Within r2SCAN meta-GGA, CeMgPN (space group No. 166) is found to have a mean Bader charge (Ce) of 1.99 e, a mean Bader charge (Mg) of 1.61 e, a mean Bader charge (P) of -2.12 e and a mean Bader charge (N) of -1.47 e. Zr3Rh9Sn3Si2 (space group P-62m) was studied in r2SCAN meta-GGA, where its mean Bader charge (Zr) equals 1.80 e, its mean Bader charge (Rh) equals -0.94 e, its mean Bader charge (Sn) equals 0.56 e and its mean Bader charge (Si) equals 0.68 e. Zr4Ru3Ir intermetallic (space group No. 47) was studied in r2SCAN meta-GGA, where its mean Bader charge (Zr) equals 1.59 e, its mean Bader charge (Ru) equals -1.49 e and its mean Bader charge (Ir) equals -1.91 e. the calcium titanium nitride Ca5Ti2N6 (space group No. 15) was studied in r2SCAN meta-GGA, where its mean Bader charge (Ca) equals 1.47 e, its mean Bader charge (Ti) equals 1.86 e and its mean Bader charge (N) equals -1.84 e. Within r2SCAN meta-GGA, Zn5GaAl2 intermetallic (space group No. 55) is found to have a mean Bader charge (Zn) of -0.21 e, a mean Bader charge (Ga) of -0.44 e and a mean Bader charge (Al) of 0.75 e. Within r2SCAN meta-GGA, HfTi5Pt6 intermetallic (space group No. 65) is found to have a mean Bader charge (Hf) of 1.68 e, a mean Bader charge (Ti) of 1.38 e and a mean Bader charge (Pt) of -1.43 e. the potassium tantalum molybdenum oxide KTaMoO6 (space group No. 143) was studied in r2SCAN meta-GGA, where its mean Bader charge (K) equals 0.90 e, its mean Bader charge (Ta) equals 2.94 e, its mean Bader charge (Mo) equals 2.84 e and its mean Bader charge (O) equals -1.11 e. BaYZn4 (space group P6/mmm) was studied in r2SCAN meta-GGA, where its mean Bader charge (Ba) equals 1.23 e, its mean Bader charge (Y) equals 1.58 e and its mean Bader charge (Zn) equals -0.70 e. the bismuth indium sulfide Bi3In3S8 (space group No. 166) was studied in r2SCAN+rVV10, where its mean Bader charge (Bi) equals 1.36 e, its mean Bader charge (In) equals 1.18 e and its mean Bader charge (S) equals -0.95 e. SrO2 (strontium peroxide) (space group No. 15) was studied in r2SCAN meta-GGA, where its mean Bader charge (Sr) equals 1.63 e and its mean Bader charge (O) equals -0.81 e. Within r2SCAN+rVV10, La4BCl4 (space group No. 12) is found to have a mean Bader charge (La) of 1.40 e, a mean Bader charge (B) of -2.18 e and a mean Bader charge (Cl) of -0.86 e. Ca2NiIn8 intermetallic (space group No. 123) was studied in r2SCAN meta-GGA, where its mean Bader charge (Ca) equals 1.28 e, its mean Bader charge (Ni) equals -0.53 e and its mean Bader charge (In) equals -0.25 e.